Within r2SCAN, ScIrCoGa in F-43m is found to have a volume of the conventional unit cell (Z = 4) of 225.9 Å³. Ta3Ir2In3 in P-62m was studied in MS2, where its unit cell volume (8 atoms) equals 143.2 Å³. Within PBEsol, geikielite (MgTiO3) is found to have a volume of the unit cell (hexagonal axes) of 306.5 Å³, a number of formula units Z of 6 and a volume per atom of 10.22 Å³. Ag24ReP23S24 in P1 was studied in r²SCANh, where its cell volume (72 atoms) equals 1493 Å³. ZrTiRu2Rh2Al2 in R3m was studied in HSE06, where its volume of the unit cell (hexagonal axes) equals 346.6 Å³ and its number of formula units Z equals 3. α-CsHF2 in I4/mcm was studied in r²SCAN+rVV10, where its cell volume V equals 282.7 Å³ and its number of formula units Z equals 4. Within PET-OMat-S (machine-learned potential), PtCuGaAl in F-43m is found to have a unit-cell volume of 228.0 Å³, a number of atoms in the cell of 16 and a volume per atom of 14.25 Å³. Within r2SCAN, Ir2AgZn4 in Cmmm is found to have a volume of the unit cell of 213.8 Å³ and a number of formula units Z of 2. K2TiBr4I2 in C2/m was studied in SevenNet-l3i5 (machine-learned potential), where its cell volume equals 663.6 Å³ and its number of atoms in the cell equals 18. Within PBEsol, AlGa2PO7 in Cm is found to have a volume of the conventional unit cell of 237.5 Å³ and a number of formula units Z of 2. Within PBE, SrCl in Fm-3m is found to have a volume of the conventional unit cell (Z = 4) of 234.2 Å³. IrCuAl2 in P63mc was studied in PBEsol, where its volume of the conventional unit cell (Z = 2) equals 115.5 Å³. WMoBi2I2 in P-6m2 was studied in LDA, where its unit cell volume equals 146.8 Å³, its number of formula units Z equals 1 and its volume per atom equals 24.46 Å³. Within HSE06, wurtz-stannite Cu2HgSiSe4 is found to have a unit cell volume (16 atoms) of 365.3 Å³. Ti4Nb4Rh in I4/mmm was studied in PBEsol, where its volume of the unit cell equals 294.4 Å³ and its number of atoms in the cell equals 18. Zn3MnSe4 in P-43m was studied in r2SCAN, where its cell volume equals 187.1 Å³, its number of formula units Z equals 1 and its volume per atom equals 23.39 Å³. Within SevenNet-0 (machine-learned potential), LiCuGa2S4 in Fmm2 is found to have a unit cell volume of 624.6 Å³ and a number of formula units Z of 4. Cs12Bi3Sb in Pm-3m was studied in LAK, where its cell volume (16 atoms) equals 846.8 Å³ and its volume per atom equals 52.92 Å³. Hg4SeS3 in P-43m was studied in r2SCAN, where its unit cell volume equals 216.2 Å³ and its number of atoms in the cell equals 8. Within PBE, Pt8In2Bi in P4/mmm is found to have a volume of the conventional unit cell (Z = 1) of 197.3 Å³. Within PBE, HfTiO4 in I41/amd is found to have a volume of the conventional unit cell (24 atoms) of 246.1 Å³. Hf3Ga3Al2 in Pmmm was studied in r2SCAN, where its conventional cell volume equals 141.0 Å³ and its number of formula units Z equals 1. K2SrCdSb2 in P-4m2 was studied in PET-OMAD-S (machine-learned potential), where its volume of the unit cell (6 atoms) equals 213.2 Å³. Within LDA, AlCu in P-6m2 is found to have a unit cell volume of 25.61 Å³ and a number of formula units Z of 1. Ti4Mo in C2/m was studied in optB86b-vdW, where its unit cell volume equals 163.7 Å³ and its number of atoms in the cell equals 10. YAg2Cd in Fm-3m was studied in LDA, where its conventional cell volume (16 atoms) equals 309.8 Å³. Within SevenNet-0 (machine-learned potential), CuInO2 in P4mm is found to have a conventional cell volume (4 atoms) of 55.27 Å³ and a volume per atom of 13.82 Å³. Y2Ir3Ga in P63/mmc was studied in r2SCAN, where its unit cell volume equals 213.9 Å³, its number of atoms in the cell equals 12 and its volume per atom equals 17.82 Å³. Within PBEsol, Na6CdBr8 in Fm-3m is found to have a volume of the conventional unit cell (60 atoms) of 1654 Å³. Within r2SCAN, Si5GeC2Sn2 in Cm is found to have a volume of the conventional unit cell of 368.0 Å³ and a number of formula units Z of 2. Within LDA, CuAg in Pmma is found to have a cell volume V of 54.15 Å³ and a number of formula units Z of 2. Within r2SCAN, Ti6MnGe in Cmc21 is found to have a unit cell volume of 530.6 Å³ and a number of formula units Z of 4.